Simulation summary

formula, space group, method, remark, energy difference ΔE with respect to the P21/m phase [meV atom⁻¹]
V-Au compound VAu, Pm-3m, WC, doubtful: it includes the strain energy of another functional's geometry, 175.2